We ran r2SCAN meta-GGA on Cu2GaTeS2 [Cc] and found that its elastic constant C44 is 22.3 GPa, its elastic constant C55 is 24.9 GPa, its elastic constant C66 is 32.3 GPa, its elastic constant C15 is 10.2 GPa, its elastic constant C25 is -10.8 GPa and its elastic constant C35 is 0.5 GPa. We ran r2SCAN meta-GGA on Ga₇PAs₆ [R3m, No. 160] and found that its lattice parameter a is 3.985 Å and its unit cell dimension c is 68.32 Å. We ran r2SCAN+rVV10 on Cu₃O₂(AsF₆) [C2/m, No. 12] and found that its density is 4.17 g/cm3. We ran MACE-MPA-0 (machine-learned potential) on Mg₂CdZn₃O₆ [P3m1, No. 156] and found that its minimum optical phonon frequency ω_min at the Γ point (imaginary modes negative) is 59.15 1/cm. When BaMgVF₆ [P-31c, No. 163] is calculated with r2SCAN+U, the average Ba vibrational frequency ωav is 96 1/cm, the average Mg vibrational frequency ωav is 349 1/cm, the average V vibrational frequency ωav is 262 1/cm and the average F vibrational frequency ωav is 272 1/cm. When Ti2NbRh [P4/mmm] is calculated with r2SCAN meta-GGA, the volume per atom is 16 Å3/atom. When NiCr₂TiO₆ [R3, No. 146] (at a temperature of 300 K) is calculated with r2SCAN+U, the κL,a is 20 W/(m K), the lattice thermal conductivity along the b axis is 20 W/(m K) and the lattice thermal conductivity κl in the c direction is 20 W/(m K). We ran r2SCAN+rVV10 on C₂₀H₁₄N₆PdS₄ [P-1, No. 2] and found that its computed electronic band gap is 0.5 eV. When SrZn3Ga [I4mm] (-0.75% biaxial strain in the (110) plane) is calculated with r2SCAN meta-GGA, the density of states within about 0.2 eV of the Fermi energy is 0.416 states/eV per atom, the E_strained − E_unstrained is 0.880 meV atom⁻¹ and the ⟨σ∥⟩ (tension positive) is -0.748 GPa. We ran PBEsol+D3 on In₃Ga₃SSe₅ [Cm, No. 8] and found that its computed electronic band gap is 0.6 eV. When Na₆TlCl₈ [Fm-3m, No. 225] is calculated with r2SCAN+rVV10, the 6s orbital population per Tl atom (occupied states) is 1.5, the VBM-referenced center of mass of the occupied Tl 6s partial DOS is -4.88 eV, the 6p orbital population per Tl atom (occupied states) is 1.2, the 3p orbital population per Cl atom (occupied states) is 5.7 and the VBM-referenced center of mass of the occupied Cl 3p partial DOS is -3.05 eV. We ran r2SCAN meta-GGA on Ca₄RuN₄ [P-1, No. 2] and found that its rate of change of the band gap with pressure is -12.3 meV/GPa, its computed volumetric deformation potential of the energy gap is 1.19 eV, its computed slope of the minimum direct gap vs. ln(V/V0) is 1.28 eV and its inverse volume compressibility is 97.1 GPa. When LaZn₅ [P6/mmm, No. 191] is calculated with r2SCAN meta-GGA, the 5d orbital population per La atom (occupied states) is 3.2, the occupied La 5d band center relative to the Fermi level is -2.18 eV, the 4f orbital population per La atom (occupied states) is 0.2, the occupied La 4f band center relative to the Fermi level is -1.51 eV, the 3d orbital population per Zn atom (occupied states) is 10 and the occupied Zn 3d band center relative to the Fermi level is -7.62 eV. When CuC₆O₄N₈H₄ [P-1, No. 2] is calculated with r2SCAN+rVV10, the rate of change of the band gap with pressure is -37.2 meV/GPa, the computed volumetric deformation potential of the energy gap is 0.88 eV, the computed slope of the minimum direct gap vs. ln(V/V0) is 0.87 eV, the slope of ln(magnetic moment) vs. ln(volume) is 0.08 and the inverse volume compressibility is 23.6 GPa. We ran r2SCAN meta-GGA on Na3SbO4 [P2/c] and found that its energy offset between the first and second valence bands is 0.00 eV. We ran r2SCAN meta-GGA on Ba2MnPd3As4 [P-4m2] and found that its worst-axis resistivity scaling figure of merit ρ0 × λ is 144 ×10⁻¹⁶ Ω m².